Calculated properties

crystal  space group  system  method  remark  result
LaYO2(O2)  Cm  -  r2SCAN  -  V(300 K) 14.30 Å3/atom; density at 300 K 5.65 g/cm^3; B_static 140 GPa; bulk modulus at 0 K 137 GPa; bulk modulus at 300 K 134 GPa; heat capacity at constant pressure (T = 300 K) 124.2 J/(mol K)
CdCu2SiTeS3  Cm  -  r2SCAN  -  constant-volume heat capacity at 50 K 62.4 J/(mol K); constant-volume heat capacity at 100 K 114.4 J/(mol K); constant-volume heat capacity at 200 K 163.2 J/(mol K); constant-volume heat capacity at 298 K 180.8 J/(mol K); constant-volume heat capacity at 600 K 194.4 J/(mol K); constant-volume heat capacity at 1000 K 197.6 J/(mol K)
CuY3Se2  C2/m  -  r2SCAN  -  energy above the convex hull 51 meV per atom; cohesive energy of the solid 4.96 eV atom⁻¹; electronic DOS g(E_F) 0.61 per eV per atom; γ_bare 8.64 mJ/(mol K²); density ρ 5.66 g/cm^3
ordered Sr0.375Ca0.625Te  R-3m  -  r2SCAN+rVV10  -  constant-volume heat capacity at 50 K 23.2 J/(mol K); constant-volume heat capacity at 100 K 39.4 J/(mol K); constant-volume heat capacity at 200 K 46.8 J/(mol K); constant-volume heat capacity at 298 K 48.4 J/(mol K); constant-volume heat capacity at 600 K 49.6 J/(mol K); constant-volume heat capacity at 1000 K 49.8 J/(mol K)
RhNiZr2  Amm2  -  r2SCAN  -  energy above the convex hull 18 meV per atom; cohesive energy of the solid 6.01 eV atom⁻¹; electronic DOS g(E_F) 0.76 per eV per atom; γ_bare 7.16 mJ/(mol K²); density ρ 8.21 g/cm^3
amorphous Co-Nb-W alloy (17 at.% Nb and 14 at.% W, balance Co)  -  -  r2SCAN  a learned potential made the glass  phonon entropy S_ph (T = 300 K) 3.85 k_B per atom; zero-point vibrational energy (ZPVE) 33.5 meV per atom
Y5RuGe2  Pnma  -  r2SCAN  -  energy above the convex hull 0.0 meV per atom; cohesive energy of the solid 5.06 eV atom⁻¹; electronic DOS g(E_F) 0.55 per eV per atom; γ_bare 10.32 mJ/(mol K²); density ρ 5.80 g/cm^3
Pt4PdLa2As3  P-4m2  -  r2SCAN  -  energy above the convex hull 115 meV per atom; cohesive energy of the solid 5.27 eV atom⁻¹; electronic DOS g(E_F) 0.50 per eV per atom; γ_bare 11.7 mJ/(mol K²); density ρ 11.7 g/cm^3; formation enthalpy with spin-orbit coupling -0.919 eV atom⁻¹
Ba3SiBr2  Immm  -  r2SCAN+rVV10  -  energy above the convex hull 0.0 meV per atom; cohesive energy of the solid 3.93 eV atom⁻¹; electronic DOS g(E_F) 0.10 per eV per atom; γ_bare 1.50 mJ/(mol K²); density ρ 4.32 g/cm^3
BaCaCuGe2Si  Fmmm  -  r2SCAN  -  energy above the convex hull 29 meV per atom; cohesive energy of the solid 3.97 eV atom⁻¹; electronic DOS g(E_F) 0.16 per eV per atom; γ_bare 2.28 mJ/(mol K²); density ρ 4.82 g/cm^3
MnFe3  P-6m2  -  r2SCAN  -  energy above the convex hull 193 meV per atom; cohesive energy of the solid 4.11 eV atom⁻¹; electronic DOS g(E_F) 0.81 per eV per atom; γ_bare 7.64 mJ/(mol K²); density ρ 7.17 g/cm^3
SnIn2CdSb4  I-42m  -  r2SCAN+rVV10, quasi-harmonic to first order, at constant pressure, with the electrons' part, if any  -  heat capacity at constant pressure at 300 K (r2SCAN) 193.6 J/(mol K)
Ir2Ni6Si  C2/m  -  r2SCAN  -  energy above the convex hull 65 meV per atom; cohesive energy of the solid 5.34 eV atom⁻¹; electronic DOS g(E_F) 0.87 per eV per atom; γ_bare 18.36 mJ/(mol K²); density ρ 12.25 g/cm^3; formation enthalpy with spin-orbit coupling -0.139 eV atom⁻¹
AuGe2  Pbca  -  r2SCAN, quasi-harmonic to first order, at constant pressure, with the electrons' part, if any  -  heat capacity at constant pressure at 300 K (r2SCAN) 74.1 J/(mol K)
TlFr2F3  Cmcm  -  r2SCAN  -  constant-volume heat capacity at 50 K 87.0 J/(mol K); constant-volume heat capacity at 100 K 122.4 J/(mol K); constant-volume heat capacity at 200 K 141.0 J/(mol K); constant-volume heat capacity at 298 K 145.8 J/(mol K); constant-volume heat capacity at 600 K 148.8 J/(mol K); constant-volume heat capacity at 1000 K 149.4 J/(mol K)
Be3Pt4Nb  P4/mmm  -  r2SCAN  -  energy above the convex hull 0.0 meV per atom; cohesive energy of the solid 5.86 eV atom⁻¹; electronic DOS g(E_F) 0.26 per eV per atom; γ_bare 4.88 mJ/(mol K²); density ρ 14.96 g/cm^3; formation enthalpy with spin-orbit coupling -0.769 eV atom⁻¹
GaAlFe4Ti2  P4/mmm  (1+1) SL  PBEsol+DMFT  -  Sommerfeld parameter γ 30.960 mJ/(mol K²)
SnBa4Sb4  P4_2/nmc  -  r2SCAN+rVV10  -  vibrational entropy S_vib at T = 50 K 95.4 J/(mol K); vibrational entropy S_vib at T = 100 K 213.3 J/(mol K); vibrational entropy S_vib at T = 200 K 357.3 J/(mol K); vibrational entropy S_vib at T = 298 K 444.6 J/(mol K); vibrational entropy S_vib at T = 600 K 600.3 J/(mol K); vibrational entropy S_vib at T = 1000 K 714.6 J/(mol K)
NiSc2As  Amm2  -3% (001) biaxial strain, out-of-plane dimension fixed  PBEsol+DMFT  -  Sommerfeld parameter γ 5.336 mJ/(mol K²)
Al3Au2AgY2Ca  Amm2  -  r2SCAN  -  energy above the convex hull 44 meV per atom; cohesive energy of the solid 4.09 eV atom⁻¹; electronic DOS g(E_F) 0.53 per eV per atom; γ_bare 11.25 mJ/(mol K²); density ρ 7.01 g/cm^3; formation enthalpy with spin-orbit coupling -0.689 eV atom⁻¹
Sm2Pd2Cd  P4/mbm  -  r2SCAN  -  electronic DOS g(E_F) 0.64 per eV per atom; γ_bare 7.55 mJ/(mol K²); density ρ 9.12 g/cm^3
double perovskite WMgBa2O6  -  -  r2SCAN  -  constant-volume heat capacity at 50 K 37 J/(mol K); constant-volume heat capacity at 100 K 92 J/(mol K); constant-volume heat capacity at 200 K 163 J/(mol K); constant-volume heat capacity at 298 K 199 J/(mol K); constant-volume heat capacity at 600 K 234 J/(mol K); constant-volume heat capacity at 1000 K 244 J/(mol K)
Bi2PtPdO8  P2/m  under biaxial strain of -1% in the (100) plane  PBEsol+DMFT  doubtful: the cells may differ in a second way, such as a distortion that only some of them made, so their differences needn't come from the stated change  Sommerfeld parameter γ 10.06 mJ/(mol K²)
Ga2CuCl8  P2_1/c  -  r2SCAN+rVV10  -  vibrational entropy S_vib at T = 50 K 69 J/(mol K); vibrational entropy S_vib at T = 100 K 164 J/(mol K); vibrational entropy S_vib at T = 200 K 305 J/(mol K); vibrational entropy S_vib at T = 298 K 402 J/(mol K); vibrational entropy S_vib at T = 600 K 585 J/(mol K); vibrational entropy S_vib at T = 1000 K 723 J/(mol K)